DFT results

Within HSE, Ag2PbSnCl6 [R3, no. 146] is found to have a computed band gap of 4.26 eV.

Within r²SCAN, Nb2Ni(010) surface [Fmmm, no. 69] (spin-unpolarized) is found to have a work function of 4.16 eV.

Sn(100) on PdSi(011) (MnP structure) was studied in r2SCAN+rVV10, where its work of separation equals 1.52 J/m², its contact angle equals 0 degrees and its spacing equals 2.20 Å.

Within PET-OMAD-S+D3(BJ) (machine-learned potential), NiAs-type barium oxide (under biaxial strain of -1% in the (10-10) plane) is found to have a volume of 19.3 Å³ per atom.

VRh6Sb [P4/mmm, no. 123] was studied in r²SCAN, where its plasma frequency equals 4.22 eV, its rms Fermi velocity equals 4.25 ×10⁵ m/s, its resistivity times mean free path equals 12.3 ×10⁻¹⁶ Ω m², its lowest plasma frequency equals 3.88 eV, its highest plasma frequency equals 4.39 eV and its resistivity times mean free path along best axis equals 11.6 ×10⁻¹⁶ Ω m².

Ni2Si(P2O7)2 [C2/c, no. 15] was studied in harmonic phonons (r2SCAN+U, with PBEsol+U's Born charges), where its lowest optical phonon at Γ (negative if imaginary) by r2SCAN+U equals 56 cm⁻¹, its highest phonon at Γ without the LO shift by r2SCAN+U equals 1273 cm⁻¹, its lowest phonon among the waves that double the cell (negative if imaginary) by r2SCAN+U equals 42 cm⁻¹, its most imaginary phonon (negative, or 0 if there is none) by r2SCAN+U equals 0 cm⁻¹, its top of the phonon spectrum by r2SCAN+U equals 1313 cm⁻¹ and its mean phonon frequency by r2SCAN+U equals 534 cm⁻¹.

Within r2SCAN+U shifted to the HSE06 gap, MgFeCr4O8 [Cm, no. 8] is found to have a refractive index at long wavelengths of 2.11, an electronic permittivity of 4.45, a refractive index at 589 nm of 2.18, a Abbe number of 17, an onset of direct absorption at 1 per μm of 2.86 eV and a computed onset above band gap of 0.05 eV.

B2PSb [R3m, no. 160] was studied in r²SCAN, where its lowest optical phonon at the zone centre (negative if imaginary) equals 86.30 cm⁻¹, its mean lattice thermal conductivity at 300 K equals 110.7 W/(m K), its lattice thermal conductivity across the c axis at 300 K equals 142.8 W/(m K) and its mean lattice thermal conductivity at 300 K with a single isotope of each element equals 131.3 W/(m K).

Within r²SCAN, Hf2GeN4 [Pbam, no. 55] is found to have a formation energy of -1.15 eV per atom.

Within PET-OMAD-S (machine-learned potential), Ta2W2Re [I4mm, no. 107] is found to have a volume of 16.2 Å³ per atom.

Within r²SCAN, SrPaO2N [I4/mcm, no. 140] is found to have a formation energy of -2.98 eV per atom.

Within r²SCAN, the (0001) surface of IrSn [P-62m] is found to have a surface energy of 1.23 J/m².